* Hf2Ni [I4/mcm]: r2SCAN meta-GGA unit cell volume 212.6 Å³, number of formula units Z 4
* orthorhombic Hg₂CdS₃ [Cmc2₁]: r2SCAN+rVV10 conventional cell volume 610.1 Å³, number of formula units Z 4, volume per atom 25.42 Å³
* tetragonal Sr₂CrTaO₆ [P4/mbm]: DFT (PBEsol) (remark: not the ground state) cell volume 241.9 Å³, number of formula units Z 2
* tetragonal Y₂BiSb [P4/mmm]: r2SCAN meta-GGA unit-cell volume (4 atoms) 123.0 Å³, volume per atom 30.75 Å³
* hexagonal PrRhIn [P6̄2m]: r2SCAN meta-GGA cell volume V 204.6 Å³, number of formula units Z 3, volume per atom 22.73 Å³
* monoclinic Mn₂WO₅ [Cc]: r2SCAN+U volume of the conventional unit cell (32 atoms) 384.0 Å³
* orthorhombic chromium monoboride [Cmcm]: r2SCANh volume of the unit cell 66.40 Å³, number of formula units Z 4, volume per atom 8.300 Å³
* cubic Rb₂CuNiF₆ [Fm3̄m]: DFT (PBEsol) (remark: doubtful) unit cell volume 530.1 Å³, number of atoms in the cell 40
* hexagonal close-packed lutecium: optB86b-vdW cell volume 55.78 Å³, number of atoms in the cell 2, volume per atom 27.89 Å³
* cubic ZnCu₇ [Fm3̄m]: AM05 unit cell volume 364.1 Å³, number of atoms in the cell 32
* K4Ge(P2S6)2 [C2/c]: DFT-LDA unit cell volume 1957 Å³, number of atoms in the cell 84
* orthorhombic BaEu₂ZnO₅ [Pnma]: HSEsol cell volume (Z = 4) 503.6 Å³, volume per atom 13.99 Å³
* tetragonal LiCu₄O₅ [I4/m]: DFT (PBEsol) cell volume V 176.2 Å³, number of formula units Z 2
* Ru7Co [R-3m]: BEEF-vdW (remark: doubtful) volume of the conventional unit cell (hexagonal axes, Z = 3) 336.9 Å³, volume per atom 14.04 Å³
* B19 TiAu [Pmma]: EAM (force field) cell volume (4 atoms) 71.68 Å³
* tetragonal LaTaN₂S [P4mm]: r2SCAN+D4 volume of the unit cell 89.25 Å³, number of formula units Z 1
* beta-mercuric sulfide [F4̄3m]: r2SCAN meta-GGA unit cell volume (8 atoms) 209.4 Å³
* rhombohedral Ag₂YInI₆ [R3]: DFT (PBEsol) unit-cell volume (hexagonal axes) 1067 Å³, number of atoms in the cell 30
* AgSn2TeSe2 [I4/mmm]: r2SCAN meta-GGA cell volume 316.2 Å³, number of atoms in the cell 12
* tetragonal cobalt(II) niobate [P4₂/mnm]: DFT (PBEsol) volume of the conventional unit cell (18 atoms) 201.2 Å³
* monoclinic Ba₂CeZrO₆ [C2/m]: r2SCAN meta-GGA cell volume V 320.0 Å³, number of atoms in the cell 20, volume per atom 16.00 Å³
* δ-hafnium mononitride: MACE-MPA-0 (machine-learned potential) unit cell volume 93.18 Å³, number of formula units Z 4
* tetragonal Ge₃Si₅ [I4̄2m]: GFN1-xTB (tight binding) conventional cell volume 365.4 Å³, number of formula units Z 2
* rhombohedral Sn₃Ge₃N₈ [R3]: PET-OMAD-S (machine-learned potential) cell volume V (hexagonal axes) 549.2 Å³, number of formula units Z 3